DFT results

Q: What does G0W0 with the Bethe-Salpeter equation (from r2SCAN) give for K₂Sn₂S₅ (space group C2/c)?
A: The energy of the lowest direct exciton by G0W0 and the Bethe-Salpeter equation is 2.60 eV and the binding energy of the lowest singlet exciton on G0W0's levels is 0.402 eV.